Simulation summary

MgHgZnSSe2 (#9) by DFT-LDA (remark: doubtful: it includes the strain energy of another functional's geometry) -> energy of mixing from Mg2ZnSSe2 and Hg2ZnSSe2 in the Imm2 structure 0.435 meV/atom
Mg3Pt4Al7 (C2/m) by r2SCAN meta-GGA -> plasma frequency 4.71 eV, rms Fermi velocity 6.67 ×10⁵ m/s, resistivity times mean free path 16.0 ×10⁻¹⁶ Ω m², lowest plasma frequency 3.70 eV, highest plasma frequency 5.90 eV, resistivity times mean free path along best axis 11.0 ×10⁻¹⁶ Ω m²